Crystal & Symmetry & Method & Result \\
\hline
Rb2CuAuIBr5 & Fmm2 & hybrid DFT (HSE06) & conventional cell volume (Z = 4) 1394 Å³ \\
BaMoO$_8$Tl$_2$W & No. 160 & hybrid DFT (HSE06) & volume of the unit cell (hexagonal axes, Z = 3) 730.8 Å³ \\